Within r2SCAN, CsSb(PO4)2 (P-3, No. 147) is found to have an electron Frohlich coupling of 4.72, an electron polaron binding of 218 meV, an electron polaron mass of 3.7 m_e, a hole Frohlich coupling of 8.21 and a mean longitudinal polar phonon of 44 meV.